Computed values

## monoclinic SiAs
r²SCAN+rVV10 with HSE06 band edges results
p-type doping limit above the VBM: -0.58 eV
n-type pinning energy below the conduction band minimum: -0.33 eV

## As<sub>2</sub>Te<sub>2</sub>S in R-3m, one arsenic and one tellurium atom with their lattice sites swapped, charge: 0
r²SCAN+rVV10 results
total energy change on exchanging the positions of two nearby atoms: 0.52 eV

## BaTb<sub>2</sub>NiO<sub>5</sub> in Immm
HSE06 results
remark: 4f levels left out
calculated E<sub>g</sub>: 3.6 eV

## LaYO3 in P21/m, holes
r²SCAN with spin–orbit coupling results
Seebeck coefficient at 600 K and a carrier concentration of 1e+18 cm⁻³: 800 μV/K
Seebeck coefficient at 600 K and a carrier concentration of 1e+19 cm⁻³: 602 μV/K
Seebeck coefficient at 600 K and a carrier concentration of 1e+20 cm⁻³: 403 μV/K
Seebeck coefficient at 600 K and a carrier concentration of 1e+21 cm⁻³: 206 μV/K